First-principles data

Calculations on electrons in the conduction band of B20 RhSi with r2SCAN + spin-orbit coupling (remark: The undoped crystal's own electrons and holes change the coefficient by 10 μV/K or more up to 10²⁰ per cm³ at 300 K, up to 10²¹ at 600 K and up to 10²¹ at 900 K, and the second set's often at heavier doping and lower temperature too. Those values, of which some even have their sign reversed, hang on the overlap, and on giving electrons and holes the same relaxation time. HSE06 gives these bands no gap) yield a Seebeck coefficient at 600 K and a carrier concentration of 1e+18 cm⁻³ of 23 uV/K, a Seebeck coefficient at 600 K and a carrier concentration of 1e+19 cm⁻³ of 22 uV/K, a Seebeck coefficient at 600 K and a carrier concentration of 1e+20 cm⁻³ of 17 uV/K and a Seebeck coefficient at 600 K and a carrier concentration of 1e+21 cm⁻³ of -34 uV/K.
With HSE06 + spin-orbit coupling, we obtain for hole-type charge carriers in InGa7N8 (Cm, #8) a Seebeck coefficient at 600 K and a carrier concentration of 1e+18 cm⁻³ of 713 uV/K, a Seebeck coefficient at 600 K and a carrier concentration of 1e+19 cm⁻³ of 515 uV/K, a Seebeck coefficient at 600 K and a carrier concentration of 1e+20 cm⁻³ of 320 uV/K and a Seebeck coefficient at 600 K and a carrier concentration of 1e+21 cm⁻³ of 143 uV/K.
With HSE06 + spin-orbit coupling, we obtain for electrons in the conduction band of monoclinic Sr2CdWO6 a Seebeck coefficient at 600 K and a carrier concentration of 1e+18 cm⁻³ of -753 uV/K, a Seebeck coefficient at 600 K and a carrier concentration of 1e+19 cm⁻³ of -554 uV/K, a Seebeck coefficient at 600 K and a carrier concentration of 1e+20 cm⁻³ of -358 uV/K and a Seebeck coefficient at 600 K and a carrier concentration of 1e+21 cm⁻³ of -174 uV/K.
Calculations on holes in ZnSO4 (Pnma) with HSE06 + spin-orbit coupling yield a Seebeck coefficient at 600 K and a carrier concentration of 1e+18 cm⁻³ of 766 uV/K, a Seebeck coefficient at 600 K and a carrier concentration of 1e+19 cm⁻³ of 568 uV/K, a Seebeck coefficient at 600 K and a carrier concentration of 1e+20 cm⁻³ of 370 uV/K and a Seebeck coefficient at 600 K and a carrier concentration of 1e+21 cm⁻³ of 178 uV/K.
Calculations on electrons in the conduction band of Rb2HgO2 (I4/mmm, #139) with r2SCAN + spin-orbit coupling yield a Seebeck coefficient at 600 K and a carrier concentration of 1e+18 cm⁻³ of -719 uV/K, a Seebeck coefficient at 600 K and a carrier concentration of 1e+19 cm⁻³ of -521 uV/K, a Seebeck coefficient at 600 K and a carrier concentration of 1e+20 cm⁻³ of -324 uV/K and a Seebeck coefficient at 600 K and a carrier concentration of 1e+21 cm⁻³ of -141 uV/K.
Calculations on hole-type charge carriers in tetragonal scheelite LuNbO4 with r2SCAN + spin-orbit coupling yield a Seebeck coefficient at 600 K and a carrier concentration of 1e+18 cm⁻³ of 826 uV/K, a Seebeck coefficient at 600 K and a carrier concentration of 1e+19 cm⁻³ of 628 uV/K, a Seebeck coefficient at 600 K and a carrier concentration of 1e+20 cm⁻³ of 430 uV/K and a Seebeck coefficient at 600 K and a carrier concentration of 1e+21 cm⁻³ of 238 uV/K.
Calculations on electrons in the conduction band of CaSc2S4 (Pnma, #62) with r2SCAN + spin-orbit coupling yield a Seebeck coefficient at 600 K and a carrier concentration of 1e+18 cm⁻³ of -563 uV/K, a Seebeck coefficient at 600 K and a carrier concentration of 1e+19 cm⁻³ of -366 uV/K, a Seebeck coefficient at 600 K and a carrier concentration of 1e+20 cm⁻³ of -182 uV/K and a Seebeck coefficient at 600 K and a carrier concentration of 1e+21 cm⁻³ of -78 uV/K.
Calculations on hole-type charge carriers in Ca2(C2O4)Cl2·2H2O (C2/m, #12) with r2SCAN + spin-orbit coupling (remark: The holes are so heavy that they may hop rather than move in bands, which the calculation assumes) yield a Seebeck coefficient at 600 K and a carrier concentration of 1e+18 cm⁻³ of 816 uV/K, a Seebeck coefficient at 600 K and a carrier concentration of 1e+19 cm⁻³ of 617 uV/K, a Seebeck coefficient at 600 K and a carrier concentration of 1e+20 cm⁻³ of 418 uV/K and a Seebeck coefficient at 600 K and a carrier concentration of 1e+21 cm⁻³ of 217 uV/K.
With r2SCAN + spin-orbit coupling, we obtain for hole-type charge carriers in ErCuPb (P6_3mc, #186) (remark: The undoped crystal's own electrons and holes change the coefficient by 10 μV/K or more up to 10²⁰ per cm³ at 300 K, up to 10²¹ at 600 K and up to 10²¹ at 900 K, and the second set's often at heavier doping and lower temperature too. Those values, of which some even have their sign reversed, hang on the overlap, and on giving electrons and holes the same relaxation time. r2SCAN can close a real gap. In the DFT code and without spin-orbit coupling, HSE06 gives these bands no gap) a Seebeck coefficient at 600 K and a carrier concentration of 1e+18 cm⁻³ of -26 uV/K, a Seebeck coefficient at 600 K and a carrier concentration of 1e+19 cm⁻³ of -26 uV/K, a Seebeck coefficient at 600 K and a carrier concentration of 1e+20 cm⁻³ of -26 uV/K and a Seebeck coefficient at 600 K and a carrier concentration of 1e+21 cm⁻³ of 7 uV/K.
Calculations on hole-type charge carriers in Sr2NbN3 (C2/c, #15) with HSE06 + spin-orbit coupling yield a Seebeck coefficient at 600 K and a carrier concentration of 1e+18 cm⁻³ of 741 uV/K, a Seebeck coefficient at 600 K and a carrier concentration of 1e+19 cm⁻³ of 543 uV/K, a Seebeck coefficient at 600 K and a carrier concentration of 1e+20 cm⁻³ of 346 uV/K and a Seebeck coefficient at 600 K and a carrier concentration of 1e+21 cm⁻³ of 158 uV/K.
With HSE06 + spin-orbit coupling, we obtain for electrons in the conduction band of AlTa3(PO4)6 (R3, #146) (remark: The electrons are so heavy that they may hop rather than move in bands, which the calculation assumes) a Seebeck coefficient at 600 K and a carrier concentration of 1e+18 cm⁻³ of -757 uV/K, a Seebeck coefficient at 600 K and a carrier concentration of 1e+19 cm⁻³ of -558 uV/K, a Seebeck coefficient at 600 K and a carrier concentration of 1e+20 cm⁻³ of -360 uV/K and a Seebeck coefficient at 600 K and a carrier concentration of 1e+21 cm⁻³ of -162 uV/K.
With r2SCAN + spin-orbit coupling, we obtain for hole-type charge carriers in CuZnGaSe3 (Cm, #8) (remark: The undoped crystal's own electrons and holes change the coefficient by 10 μV/K or more up to 10¹⁸ per cm³ at 600 K and up to 10¹⁹ at 900 K, and the second set's often at heavier doping and lower temperature too. Those values, of which some even have their sign reversed, hang on the gap, and on giving electrons and holes the same relaxation time. r2SCAN usually makes a gap too narrow. HSE06 gives these bands a gap of 1.17 eV) a Seebeck coefficient at 600 K and a carrier concentration of 1e+18 cm⁻³ of 238 uV/K, a Seebeck coefficient at 600 K and a carrier concentration of 1e+19 cm⁻³ of 420 uV/K, a Seebeck coefficient at 600 K and a carrier concentration of 1e+20 cm⁻³ of 232 uV/K and a Seebeck coefficient at 600 K and a carrier concentration of 1e+21 cm⁻³ of 65 uV/K.
With HSE06 + spin-orbit coupling, we obtain for holes in CaCO3-IIIb (P-1) a Seebeck coefficient at 600 K and a carrier concentration of 1e+18 cm⁻³ of 761 uV/K, a Seebeck coefficient at 600 K and a carrier concentration of 1e+19 cm⁻³ of 563 uV/K, a Seebeck coefficient at 600 K and a carrier concentration of 1e+20 cm⁻³ of 365 uV/K and a Seebeck coefficient at 600 K and a carrier concentration of 1e+21 cm⁻³ of 169 uV/K.
Calculations on electrons in the conduction band of Sr3Mg2Cu2Sb4 (P-3m1, #164) with r2SCAN + spin-orbit coupling (remark: The undoped crystal's own electrons and holes change the coefficient by 10 μV/K or more up to 10¹⁹ per cm³ at 600 K and up to 10²⁰ at 900 K, and the second set's often at heavier doping and lower temperature too. Those values, of which some even have their sign reversed, hang on the gap, and on giving electrons and holes the same relaxation time. r2SCAN usually makes a gap too narrow. HSE06 gives these bands a gap of 0.60 eV) yield a Seebeck coefficient at 600 K and a carrier concentration of 1e+18 cm⁻³ of -25 uV/K, a Seebeck coefficient at 600 K and a carrier concentration of 1e+19 cm⁻³ of -393 uV/K, a Seebeck coefficient at 600 K and a carrier concentration of 1e+20 cm⁻³ of -247 uV/K and a Seebeck coefficient at 600 K and a carrier concentration of 1e+21 cm⁻³ of -102 uV/K.
Calculations on hole-type charge carriers in Zn2GeS4 (I-42m, #121) with HSE06 + spin-orbit coupling yield a Seebeck coefficient at 600 K and a carrier concentration of 1e+18 cm⁻³ of 753 uV/K, a Seebeck coefficient at 600 K and a carrier concentration of 1e+19 cm⁻³ of 555 uV/K, a Seebeck coefficient at 600 K and a carrier concentration of 1e+20 cm⁻³ of 359 uV/K and a Seebeck coefficient at 600 K and a carrier concentration of 1e+21 cm⁻³ of 179 uV/K.
Calculations on electrons in YScO3 (R-3) with HSE06 + spin-orbit coupling yield a Seebeck coefficient at 600 K and a carrier concentration of 1e+18 cm⁻³ of -789 uV/K, a Seebeck coefficient at 600 K and a carrier concentration of 1e+19 cm⁻³ of -591 uV/K, a Seebeck coefficient at 600 K and a carrier concentration of 1e+20 cm⁻³ of -393 uV/K and a Seebeck coefficient at 600 K and a carrier concentration of 1e+21 cm⁻³ of -205 uV/K.
Calculations on electrons in the conduction band of SrTiGeO5 (P2_1/c, #14) with r2SCAN + spin-orbit coupling yield a Seebeck coefficient at 600 K and a carrier concentration of 1e+18 cm⁻³ of -694 uV/K, a Seebeck coefficient at 600 K and a carrier concentration of 1e+19 cm⁻³ of -496 uV/K, a Seebeck coefficient at 600 K and a carrier concentration of 1e+20 cm⁻³ of -304 uV/K and a Seebeck coefficient at 600 K and a carrier concentration of 1e+21 cm⁻³ of -141 uV/K.
Calculations on electrons in the conduction band of SrB12H12 (P31c, #159) with r2SCAN + spin-orbit coupling yield a Seebeck coefficient at 600 K and a carrier concentration of 1e+18 cm⁻³ of -745 uV/K, a Seebeck coefficient at 600 K and a carrier concentration of 1e+19 cm⁻³ of -548 uV/K, a Seebeck coefficient at 600 K and a carrier concentration of 1e+20 cm⁻³ of -356 uV/K and a Seebeck coefficient at 600 K and a carrier concentration of 1e+21 cm⁻³ of -191 uV/K.
Calculations on hole-type charge carriers in Ca2AsPO7 (Cm, #8) with HSE06 + spin-orbit coupling yield a Seebeck coefficient at 600 K and a carrier concentration of 1e+18 cm⁻³ of 760 uV/K, a Seebeck coefficient at 600 K and a carrier concentration of 1e+19 cm⁻³ of 562 uV/K, a Seebeck coefficient at 600 K and a carrier concentration of 1e+20 cm⁻³ of 364 uV/K and a Seebeck coefficient at 600 K and a carrier concentration of 1e+21 cm⁻³ of 170 uV/K.
With HSE06, we obtain for electrons in PrSF (P4/nmm) a Seebeck coefficient at 600 K and a carrier concentration of 1e+18 cm⁻³ of -473 uV/K, a Seebeck coefficient at 600 K and a carrier concentration of 1e+19 cm⁻³ of -278 uV/K and a Seebeck coefficient at 600 K and a carrier concentration of 1e+20 cm⁻³ of -109 uV/K.
Calculations on hole-type charge carriers in Rb3TiF7 (P4/mbm, #127) with HSE06 + spin-orbit coupling (remark: The holes are so heavy that they may hop rather than move in bands, which the calculation assumes) yield a Seebeck coefficient at 600 K and a carrier concentration of 1e+18 cm⁻³ of 858 uV/K, a Seebeck coefficient at 600 K and a carrier concentration of 1e+19 cm⁻³ of 660 uV/K, a Seebeck coefficient at 600 K and a carrier concentration of 1e+20 cm⁻³ of 461 uV/K and a Seebeck coefficient at 600 K and a carrier concentration of 1e+21 cm⁻³ of 260 uV/K.
With r2SCAN + spin-orbit coupling, we obtain for electrons in NbSb2 (C2/m) (remark: The undoped crystal's own electrons and holes change the coefficient by 10 μV/K or more up to 10²⁰ per cm³ at 300 K, up to 10²⁰ at 600 K and up to 10²¹ at 900 K, and the second set's often at heavier doping and lower temperature too. Those values hang on the overlap, and on giving electrons and holes the same relaxation time. HSE06 gives these bands no gap) a Seebeck coefficient at 600 K and a carrier concentration of 1e+18 cm⁻³ of -18 uV/K, a Seebeck coefficient at 600 K and a carrier concentration of 1e+19 cm⁻³ of -19 uV/K, a Seebeck coefficient at 600 K and a carrier concentration of 1e+20 cm⁻³ of -30 uV/K and a Seebeck coefficient at 600 K and a carrier concentration of 1e+21 cm⁻³ of -50 uV/K.
With r2SCAN + spin-orbit coupling, we obtain for electrons in BeCdSn2As4 (I-42m) (remark: The undoped crystal's own electrons and holes change the coefficient by 10 μV/K or more up to 10¹⁸ per cm³ at 600 K and up to 10¹⁹ at 900 K, and the second set's often at heavier doping and lower temperature too. Those values hang on the gap, and on giving electrons and holes the same relaxation time. r2SCAN usually makes a gap too narrow. HSE06 gives these bands a gap of 0.60 eV) a Seebeck coefficient at 600 K and a carrier concentration of 1e+18 cm⁻³ of -240 uV/K, a Seebeck coefficient at 600 K and a carrier concentration of 1e+19 cm⁻³ of -214 uV/K and a Seebeck coefficient at 600 K and a carrier concentration of 1e+20 cm⁻³ of -81 uV/K.
Calculations on hole-type charge carriers in calcite-type AlBO3 with HSE06 + spin-orbit coupling yield a Seebeck coefficient at 600 K and a carrier concentration of 1e+18 cm⁻³ of 756 uV/K, a Seebeck coefficient at 600 K and a carrier concentration of 1e+19 cm⁻³ of 558 uV/K, a Seebeck coefficient at 600 K and a carrier concentration of 1e+20 cm⁻³ of 361 uV/K and a Seebeck coefficient at 600 K and a carrier concentration of 1e+21 cm⁻³ of 182 uV/K.